Computed values

* orthorhombic Cd2Hg4Zn6Te9Se3 (space group Fmm2, #42): r2SCAN unit cell volume (Z = 4) 2902 Å³